We ran DFT-HSE06 on Au₃SeF₂ (space group Immm) and found that its DOS within ~0.2 eV of EF is 0.156 states/eV per atom.
We ran rev-vdW-DF2 on ordered Ba₀.₅Sr₀.₅Al₂ (space group Imm2) and found that its DOS within ~0.2 eV of EF is 0.170 states/eV per atom.
When ordered In₀.₅Al₀.₅Bi (space group Pmmn) is calculated with BEEF-vdW, the DOS within ~0.2 eV of EF is 0.451 states/eV per atom.
When Ni2Ge (space group P4/nmm) is calculated with DFT-r2SCAN, the DOS within ~0.2 eV of EF is 0.256 states/eV per atom.
When the (101̄0) Zn₃PdPt₂Zr₃ surface (space group P6̄2m) (6.2 Å thin film) is calculated with SOGGA, the DOS within ~0.2 eV of EF is 0.929 states/eV per atom.
When TaSi₂ (tantalum disilicide) (space group Cmcm) is calculated with DFT (LDA), the DOS within ~0.2 eV of EF is 0.411 states/eV per atom.
When the (1 1 0) CuAu₂Ta surface (space group P4/mmm) (8.2 Å thin film) is calculated with DFT-r2SCAN, the DOS within ~0.2 eV of EF is 0.637 states/eV per atom.
When CoIrLu₂ (space group P4/mmm) (pressure: 10 GPa) is calculated with MS-PBEl, the DOS within ~0.2 eV of EF is 0.350 states/eV per atom, the average vF is 6.579 10⁵ m/s, the spin polarisation near the Fermi level is 6.67 % and the largest on-site spin moment is 1.164 μ_B.